When Ag2GaAlO4 in P-3m1 (bands: hse06, direction: fastest, kelvin: 300, field: 300, length: 50, alpha: 0.34) is calculated with ensemble Monte Carlo (on r2SCAN's valleys corrected by HSE06, with an input set by hand) (remark: with an input chosen by hand), the electron v_avg from x = 0 to 50 nm under an applied field of 300 kV/cm is 2.77 10⁷ cm/s and the μe along the field (Monte Carlo) is 410 cm² V⁻¹ s⁻¹.